Simulation summary

Q: What does PBEsol+DMFT give for LiZrPdAl intermetallic (P42/mmc, tetragonal)?
A: The Sommerfeld constant is 4.432 mJ/(mol K²).

Task: estimate the PBEsol+DMFT result for Mg4RuCu3 intermetallic (P4/mmm, tetragonal).
Answer: Sommerfeld constant 6.880 mJ/(mol K²)

Q: What does PBEsol+DMFT give for Ni2AuAgSn4 intermetallic (P2/m, monoclinic)?
A: The Sommerfeld constant is 9.832 mJ/(mol K²).

Q: What does PBEsol+DMFT give for Ir2PtNi (P4/mmm)?
A: The Sommerfeld constant is 12.576 mJ/(mol K²).

Task: estimate the PBEsol+DMFT result for Pd2AgSn intermetallic (P4/mmm, tetragonal).
Answer: Sommerfeld constant 3.936 mJ/(mol K²)

Task: estimate the PBEsol+DMFT result for La4CuO7 (lanthanum copper oxide) (C2/m, monoclinic) (+0.8% uniaxial deformation along [100]).
Answer: Sommerfeld constant 2.53 mJ/(mol K²)

Q: What does PBEsol+DMFT give for BaSrLa2Ti4O12 (I4/mmm, tetragonal)?
A: The Sommerfeld constant is 21.74 mJ/(mol K²).

Q: What does PBEsol+DMFT give for Fe2AlS2 (iron aluminum sulfide) (I4/mmm, tetragonal)?
A: The Sommerfeld constant is 4.390 mJ/(mol K²).

Task: estimate the PBEsol+DMFT result for LaFe2Ge (lanthanum iron germanide) (R-3m, rhombohedral).
Answer: Sommerfeld constant 112.80 mJ/(mol K²)

Task: estimate the PBEsol+DMFT result for La2Fe2P2N (C2/m, monoclinic).
Answer: Sommerfeld constant 18.312 mJ/(mol K²)

Task: estimate the PBEsol+DMFT result for ZrNiGe (zirconium nickel germanide) (P4/nmm, tetragonal).
Answer: Sommerfeld constant 5.007 mJ/(mol K²)

Task: estimate the PBEsol+DMFT result for WRuAg2 intermetallic (Cmcm, orthorhombic) (at the lattice parameters of WRuIr2).
Answer: Sommerfeld constant 7.288 mJ/(mol K²)

In experiments on unstrained Ti2AlC (MAX phase, P63/mmc), the Sommerfeld coefficient is 4.6 mJ/(mol K²) (low-temperature heat capacity).
Task: estimate the PBEsol+DMFT result for Ti2AlC (R-3m) (-0.5% biaxial strain in the (11-20) plane).
Answer: Sommerfeld constant 3.576 mJ/(mol K²)

Q: What does PBEsol+DMFT give for MoMnFeZn intermetallic (F-43m, cubic)?
A: The Sommerfeld constant is 31.768 mJ/(mol K²).

Q: What does PBEsol+DMFT give for the (10-10) surface of Ti6In2O (P-3m1) (5.1 Å film)?
A: The Sommerfeld constant is 48.501 mJ/(mol K²).

Q: What does PBEsol+DMFT give for LuScMn2Fe2C4 (C2, monoclinic)?
A: The Sommerfeld constant is 14.31 mJ/(mol K²).

Q: What does PBEsol+DMFT give for La2PdZnSb2O2 (P-4m2, tetragonal)?
A: The Sommerfeld constant is 4.528 mJ/(mol K²).

Q: What does PBEsol+DMFT give for CdSc2Ni (P4/mmm)?
A: The Sommerfeld constant is 7.388 mJ/(mol K²).

Q: What does PBEsol+DMFT give for Nb2Al intermetallic (I4/mmm, tetragonal)?
A: The Sommerfeld constant is 9.807 mJ/(mol K²).

Task: estimate the PBEsol+DMFT result for RhPdAg4 intermetallic (Pmmm, orthorhombic).
Answer: Sommerfeld constant 13.008 mJ/(mol K²)

Q: What does PBEsol+DMFT give for MoPbO2 (molybdenum lead oxide) (P3m1, trigonal)?
A: The Sommerfeld constant is 6.520 mJ/(mol K²).

Task: estimate the PBEsol+DMFT result for Rh3PtAl4 (Pmmm) (at 3 GPa).
Answer: Sommerfeld constant 4.800 mJ/(mol K²)

Task: estimate the PBEsol+DMFT result for ZrHf4Co (P4/mmm) (+2.4% uniaxial strain along [001]).
Answer: Sommerfeld constant 19.158 mJ/(mol K²)

Task: estimate the PBEsol+DMFT result for Nb2CSeTe (Cm, monoclinic).
Answer: Sommerfeld constant 2.425 mJ/(mol K²)